- hcp strontium (P63/mmc): rev-vdW-DF2 cell volume 110.7 Å³, number of atoms in the cell 2, volume per atom 55.37 Å³
- Rb2SiCl6 (Fm-3m): PET-OMat-S (machine-learned potential) cell volume 1043 Å³, number of atoms in the cell 36
- ilmenite-type LiNbO3 (R-3): r²SCAN cell volume (hexagonal axes) 334.2 Å³, number of atoms in the cell 30
- ScPSe (Pnma): r²SCAN cell volume 220.7 Å³, number of formula units Z 4
- Ru2B3 (P63/mmc): revTPSS cell volume (Z = 2) 92.40 Å³
- Li2MgPb (P63/mmc): r²SCAN cell volume 181.7 Å³, number of formula units Z 2
- C6H18Si2Po (C2/c): r²SCAN+rVV10 cell volume 1182 Å³, number of formula units Z 4
- ReGaI6 (P-1): r²SCAN+rVV10 cell volume (48 atoms) 1837 Å³